[r2SCAN] PuOSe (space group P4/nmm): Se 4p PDOS per atom integrated over occupied states = 4.3, occupied Se 4p band centre relative to the VBM = -2.27 eV
[r2SCAN+rVV10] La₂Te₂S (space group Cmc2₁): incompressibility = 51 GPa
[PET-OMat-S (machine-learned potential)] Sn4SSeTe2 (space group R3m), +1.2% biaxial strain in the (11-20) plane: atomic volume = 30.2 Å^3/atom
[r2SCAN+U] Mn₅MgO₈ (space group I4̄m2): NN Mn–O separation = 1.93 Å, NN Mg–O separation = 1.99 Å
[r2SCAN] Cu₂Pd₂Mg (space group C2/m) (remark: metallic, and in good metals electrons carry most of the heat): K/G = 3.22, P-wave velocity VP = 4.67 km/s, transverse speed of sound = 2.19 km/s, mean sound speed = 2.46 km/s, Debye temp. = 305 K, amorphous limit of the lattice thermal conductivity = 0.87 W/mK
[r2SCAN] Pd₅SbP (space group P4/mmm): modulus of elasticity in shear = 37.6 GPa, tensile modulus = 105 GPa, ν = 0.39, density = 10.3 g/cm³, incompressibility K = 162 GPa, universal elastic anisotropy (AU) = 0.27
[r2SCAN] Ba6NiPt (space group P-31c): magnetic polarization J = 0.006 T, P(EF) = -6 %
[r2SCAN] AlCu₂YSr₂O₇ (space group Ima2): TN = 216 K, TMF = 371 K, Curie–Weiss temperature = -323 K, magnon energy bandwidth = 423 meV, fastest spin-wave speed = 130 km/s
[r2SCAN] Y₄Ca (space group I4/m): 11 component of the elastic stiffness tensor in Voigt notation = 53.0 GPa, 12 component of the elastic stiffness tensor in Voigt notation = 23.4 GPa, 13 component of the elastic stiffness tensor in Voigt notation = 22.9 GPa, 33 component of the elastic stiffness tensor in Voigt notation = 57.8 GPa, 44 component of the elastic stiffness tensor in Voigt notation = 29.5 GPa, 66 component of the elastic stiffness tensor in Voigt notation = 21.6 GPa
[r2SCAN] PtZrSi (space group Pnma): Drude plasma energy ħΩ_p = 1.10 eV, Fermi-surface rms average of vF = 3.23 ×10⁵ m/s, product of resistivity and mean free path = 139 ×10⁻¹⁶ Ω m², ħω_p,min = 0.94 eV, plasma frequency along the direction where it is highest = 1.30 eV, best-axis ρλ = 103 ×10⁻¹⁶ Ω m²
[r2SCAN] KAl2SbO6 (space group I4/mmm): density = 5.13 g/cm³, E_compound − E_competing phases = 318 meV atom⁻¹, E_coh per atom = 4.99 eV atom⁻¹
[r2SCAN+rVV10 with HSE06 band edges] WTe₂ (001) on hexagonal GaN (101̄0) (remark: this method failed a lab check: a barrier's change between two metals on one substrate): Schottky barrier to the conduction band = 1.55 eV, Schottky barrier to the valence band = 1.65 eV
[r2SCAN+rVV10] RuO₂ (110) with an YPt₃ (100) overlayer: work of separation W_sep = 3.15 J m⁻², shortest nearest-neighbor distance across the interface = 2.14 Å, Φ(film) − Φ(substrate) = -1.55 eV
[HSE06 + spin-orbit coupling] In₀.₂₅Al₀.₀₆₂₅Ga₀.₆₈₇₅As–InₓGa₁₋ₓP (x = 0.375) heterointerface, pseudomorphic on GaAs(001): CBO (second layer relative to the first layer) = 0.399 eV, VBO (first layer relative to the second layer) = 0.498 eV, calculated Eg(first layer) = 1.05 eV, calculated Eg(second layer) = 1.95 eV
[r2SCAN] SnTa4Se8 (space group P63/mmc): avg. Bader vol. (Sn) = 25.9 Å³, avg. Bader vol. (Ta) = 14.4 Å³, avg. Bader vol. (Se) = 28.8 Å³
[r2SCAN + spin-orbit coupling] Th₂N₂Te (space group I4/mmm), p-type transport: thermopower at 600 K for a doping level of 1e+18 cm⁻³ = 512 μV/K, thermopower at 600 K for a doping level of 1e+19 cm⁻³ = 319 μV/K, thermopower at 600 K for a doping level of 1e+20 cm⁻³ = 164 μV/K, thermopower at 600 K for a doping level of 1e+21 cm⁻³ = 76 μV/K